DFT results

ZrPt2S6 (C2/m, no. 12)
functional: vdW-DF-cx
directionally averaged hole effective mass (harmonic mean): 1.947 m_0

PtNi3Si2 (P-6m2, no. 187), P = 3 GPa
functional: DFT (PBEsol)
volume per atom: 11.6 Å3/atom